Calculated properties

PBE+D3(BJ) gives Nb2SSe2Te (P3m1) a cell volume (6 atoms) of 129.2 Å³.

PBEsol gives Ag3InGa2C3 (P-62m) a cell volume of 142.1 Å³ and a number of formula units Z of 1.

r2SCAN predicts that PdNi5 (R32) has a cell volume (hexagonal axes) of 205.3 Å³ and a number of formula units Z of 3.

r2SCAN+U predicts that U5O13 (Pbam) has a cell volume of 556.9 Å³, a number of formula units Z of 2 and a volume per atom of 15.47 Å³.

PBE gives Bi2SeS2 (Pnma) a cell volume of 548.9 Å³ and a number of atoms in the cell of 20.

PBEsol gives AuCu3-type YTl3 (Pm-3m) a cell volume (Z = 1) of 102.2 Å³ and a volume per atom of 25.55 Å³.

r2SCAN+rVV10 gives Pt8Cu (I4/mmm) a cell volume (Z = 2) of 265.3 Å³.

SevenNet-0 (machine-learned potential) gives ZnLa4 (I4/mmm) a cell volume of 328.0 Å³ and a number of atoms in the cell of 10.

r2SCAN gives Tl2Cr3Se6 (C2/m) a cell volume (Z = 2) of 537.0 Å³.

PBEsol gives Au2Ag2K4Se3S (Imm2) a cell volume of 627.1 Å³, a number of formula units Z of 2 and a volume per atom of 26.13 Å³.

r2SCAN predicts that B2PAs (I-42d) has a cell volume (Z = 4) of 202.0 Å³.

MACE-MPA-0 (machine-learned potential) predicts that Ga2Ru (Fddd) has a cell volume (24 atoms) of 346.1 Å³ and a volume per atom of 14.42 Å³.

PBEsol gives CrSi (Pm-3m) a cell volume (2 atoms) of 23.10 Å³ and a volume per atom of 11.55 Å³.

PBE predicts that Ba3HfTi2O9 (Pmm2) has a cell volume of 207.3 Å³, a number of atoms in the cell of 15 and a volume per atom of 13.82 Å³.

rigid-ion Morse (force field) predicts that SrCaZrTiO6 (I-4) has a cell volume of 253.4 Å³ and a number of formula units Z of 2.

r2SCAN predicts that AlGaTa6 (R-3) has a cell volume (hexagonal axes) of 414.5 Å³, a number of formula units Z of 3 and a volume per atom of 17.27 Å³.

PBE+U predicts that Co9EuSi4 (I4/mcm) has a cell volume of 689.4 Å³ and a number of formula units Z of 4.

PET-MAD-S 1.6 (machine-learned potential) gives Ca2RaSb2 (P-3m1) a cell volume of 204.0 Å³ and a number of atoms in the cell of 5.

GFN1-xTB (tight binding) predicts that ordered AlP0.25As0.75 (Amm2) has a cell volume (16 atoms) of 344.6 Å³.

PBEsol gives PtMnFe6 (P4/mmm) a cell volume (Z = 1) of 93.11 Å³ and a volume per atom of 11.64 Å³.

PET-MAD-S 1.6 (machine-learned potential) gives Nb2W3Ta2 (R-3m) a cell volume (hexagonal axes) of 358.2 Å³, a number of atoms in the cell of 21 and a volume per atom of 17.06 Å³.

rVV10 predicts that SrGe3Te4 (Pm) has a cell volume of 252.0 Å³ and a number of atoms in the cell of 8.

r2SCAN+D4 predicts that ZrH7B (P6_3mc) has a cell volume (Z = 2) of 130.9 Å³.

LDA predicts that α-Ta has a cell volume of 34.37 Å³ and a number of atoms in the cell of 2.

r2SCAN gives kesterite-type SnZnCu2S4 a cell volume (Z = 2) of 317.2 Å³ and a volume per atom of 19.82 Å³.

r2SCAN gives SrSbAsO6 (P-31c) a cell volume of 243.5 Å³ and a number of atoms in the cell of 18.

PBE gives WTaCB (P-6m2) a cell volume of 52.97 Å³ and a number of formula units Z of 1.

MACE-MPA-0 (machine-learned potential) gives InZn2YMg (F222) a cell volume (Z = 12) of 1280 Å³.

r2SCAN+rVV10 gives Mg2GeSe4 (I-4) a cell volume (14 atoms) of 360.9 Å³ and a volume per atom of 25.78 Å³.

Stillinger-Weber (force field) predicts that CdZnS2 (Pmn21) has a cell volume (8 atoms) of 177.6 Å³.

HSE06 predicts that InNi4 (Imma) (remark: doubtful) has a cell volume of 259.2 Å³ and a number of atoms in the cell of 20.

PBE predicts that Ru3CeSi2 (P6/mmm) has a cell volume of 98.34 Å³, a number of atoms in the cell of 6 and a volume per atom of 16.39 Å³.